compound; symmetry; method; result
As1 Te3 Zr3; Cm; r²SCAN+rVV10; bulk modulus B0 71 GPa
Au1 O4 Y2; I4/mmm; r2SCAN; "electric field gradient Vzz at Y 6.67 ×10²¹ V/m²; EFG asymmetry parameter η at the Y site 0.00"
Sr2Mg4InSn3; P-4m2; r2SCAN; "real relative permittivity (n² − k²) at 633 nm 11; imaginary permittivity ε″ at 633 nm 15"
Al1 Cr3 Te8 V1; R3m; r²SCAN + spin-orbit coupling; "orbital magnetic moment of vanadium with spins along c -0.033 Bohr magnetons; V orbital moment for magnetization along the a axis -0.038 Bohr magnetons"